{"formula": "Tl2TeCl4Br2", "sg": "I4/mmm", "xc": "PET-OMAD-S (machine-learned potential)", "cell volume V [Å³]": 525.5, "number of formula units Z": 2}
{"formula": "NiTi(BO3)2", "sg": "R-3", "xc": "PBE", "conventional cell volume (hexagonal axes) [Å³]": 274.5, "number of atoms in the cell": 30, "volume per atom [Å³]": 9.150}
{"formula": "Na2MgI2Br2", "sg": "Cmmm", "xc": "r2SCAN+rVV10", "cell volume (14 atoms) [Å³]": 428.1}
{"formula": "KLi2MnF6", "sg": "P-3", "xc": "r2SCAN+U", "unit-cell volume (Z = 2) [Å³]": 229.8, "volume per atom [Å³]": 11.49}
{"formula": "In2AsSb", "sg": "P-4m2", "xc": "PBEsol", "unit cell volume [Å³]": 124.3, "number of formula units Z": 1}
{"formula": "LuBiO4", "sg": "P4212", "xc": "B3LYP", "unit cell volume (24 atoms) [Å³]": 312.0}
{"formula": "ordered Mg0.5Zn0.5P2", "sg": "P41", "xc": "LAK", "volume of the conventional unit cell [Å³]": 522.2, "number of atoms in the cell": 24}
{"formula": "PtCu3", "sg": "C2/m", "xc": "r²SCAN", "unit cell volume (8 atoms) [Å³]": 100.6}